Simulation summary

DFT (r2SCAN) run on CaPtGeSi2 (I4mm) finished: computed bandgap energy = 0.00 eV
hybrid DFT (HSE06) run on Ba4Bi2O (I4mm) finished: computed bandgap energy = 1.07 eV
r2SCANh run on Ga20Sn4TeO40 (C2/m) finished: computed bandgap energy = 2.30 eV
LC-ωPBE run on AgC4N3 (Ima2) finished: computed bandgap energy = 9.99 eV
LDA+SOC run on Zr2WAl2 (P4/mbm) finished: computed bandgap energy = 0.00 eV
r2SCAN+rVV10 run on C14H15BrN2O (P-1) finished: computed bandgap energy = 3.42 eV
hybrid DFT (HSE06) run on K3MnGa2O6(OH)4 (Cm) finished: computed bandgap energy = 1.53 eV
hybrid DFT (HSE06) run on Zn3InAlSe6 (R3), -1.5% biaxial strain in the (0001) plane finished: computed bandgap energy = 2.42 eV
DFT-PBEsol run on Bi2ScAlO6 (R3), +0.75% biaxial strain in the (0001) plane finished: computed bandgap energy = 2.92 eV
hybrid DFT (HSE06) run on Zr5NO2, (110) film, about 10 Å thick (on the ordered crystal's own axes), with S for the outermost O finished: computed bandgap energy = 0.00 eV
MS2 run on K2ZnSn2Se6 (P4/ncc) finished: computed bandgap energy = 1.90 eV; vs lab value: K2ZnSn2Se6 (tetragonal): band gap 1.71 eV
HSE06+D3 run on Ca2Ga2SeS4 (P-3m1) finished: computed bandgap energy = 1.17 eV
r2SCAN+rVV10 run on BaSrPbBr6 (P-31c) finished: computed bandgap energy = 4.56 eV
PBEsol+D3(BJ) run on Ga2GeS (I-42d) finished: computed bandgap energy = 0.73 eV
DFT (r2SCAN) run on LaFe4Si4 (I4/m) finished: computed bandgap energy = 0.00 eV
hybrid DFT (HSE06) run on Y4PdSe2S (P2/m) finished: computed bandgap energy = 0.00 eV